Computed values

palladium silicide (P-62m) / rev-vdW-DF2 / conventional cell volume 129.3 Å³ / number of formula units Z 3